Calculated properties

[DFT-HSE06] (110)-oriented Sr2Ni3 surface (Cmce), t_film = 4.5 Å (remark: doubtful: it includes the strain energy of another functional's geometry): surface energy γ = 0.6 J m-2
[DFT-r2SCAN] Pd5Ga3 (Pbam), (201) surface, ending in PdGa over Pd: surface energy γ = 1.2 J m-2
[r2SCAN+rVV10] (130)-oriented Zr3GaO surface (Cmcm): surface energy γ = 1.8 J m-2
[DFT-r2SCAN] (110)-oriented CsNa2BO3 surface (Pmmn), terminated by half a layer of Cs, with Na beneath: surface energy γ = 0.4 J m-2